Calculated properties

[r2SCAN+rVV10] amorphous Te0.4Si0.36Ge0.24 (remark: a learned potential made the glass): harmonic phonon specific heat at 100 K = 0.191 J g⁻¹ K⁻¹, harmonic phonon specific heat at 150 K = 0.236 J g⁻¹ K⁻¹, harmonic phonon specific heat at 200 K = 0.262 J g⁻¹ K⁻¹, harmonic phonon specific heat at 250 K = 0.279 J g⁻¹ K⁻¹, harmonic phonon specific heat at room temperature = 0.289 J g⁻¹ K⁻¹, harmonic phonon specific heat at 400 K = 0.300 J g⁻¹ K⁻¹
[r2SCAN+rVV10] amorphous Si45N30C25 at 2.381 g/cm³ (remark: a learned potential made the glass): harmonic phonon specific heat at 100 K = 0.177 J g⁻¹ K⁻¹, harmonic phonon specific heat at 150 K = 0.346 J g⁻¹ K⁻¹, harmonic phonon specific heat at 200 K = 0.504 J g⁻¹ K⁻¹, harmonic phonon specific heat at 250 K = 0.639 J g⁻¹ K⁻¹, harmonic phonon specific heat at room temperature = 0.749 J g⁻¹ K⁻¹, harmonic phonon specific heat at 400 K = 0.907 J g⁻¹ K⁻¹
[r2SCAN+rVV10] amorphous zirconium hafnium oxynitride (Zr0.58Hf0.42O1.217N0.522) (remark: a learned potential made the glass): harmonic phonon specific heat at 500 K = 0.395 J g⁻¹ K⁻¹, harmonic phonon specific heat at 600 K = 0.408 J g⁻¹ K⁻¹
[r2SCAN+rVV10] amorphous tin zinc oxide (Zn/(Sn+Zn) = 0.47) (remark: a learned potential made the glass): harmonic phonon specific heat at 500 K = 0.482 J g⁻¹ K⁻¹, harmonic phonon specific heat at 600 K = 0.496 J g⁻¹ K⁻¹
[r2SCAN+rVV10] amorphous Se0.65Sb0.2Ge0.15 (remark: a learned potential made the glass): harmonic phonon specific heat at 500 K = 0.283 J g⁻¹ K⁻¹, harmonic phonon specific heat at 600 K = 0.285 J g⁻¹ K⁻¹
[r2SCAN+rVV10] amorphous Sn0.44In0.21Ga0.18Al0.17Ox (remark: a learned potential made the glass): harmonic phonon specific heat at 100 K = 0.167 J g⁻¹ K⁻¹, harmonic phonon specific heat at 150 K = 0.254 J g⁻¹ K⁻¹, harmonic phonon specific heat at 200 K = 0.323 J g⁻¹ K⁻¹, harmonic phonon specific heat at 250 K = 0.376 J g⁻¹ K⁻¹, harmonic phonon specific heat at room temperature = 0.415 J g⁻¹ K⁻¹, harmonic phonon specific heat at 400 K = 0.466 J g⁻¹ K⁻¹
[r²SCAN] amorphous Ni0.45Hf0.31P0.24 (remark: a learned potential made the glass): harmonic phonon specific heat at 500 K = 0.270 J g⁻¹ K⁻¹, harmonic phonon specific heat at 600 K = 0.273 J g⁻¹ K⁻¹
[r2SCAN+rVV10] amorphous hafnium lutetium silicon oxynitride (Hf0.85Lu0.09Si0.06O0.782N0.782) (remark: a learned potential made the glass): harmonic phonon specific heat at 500 K = 0.294 J g⁻¹ K⁻¹, harmonic phonon specific heat at 600 K = 0.305 J g⁻¹ K⁻¹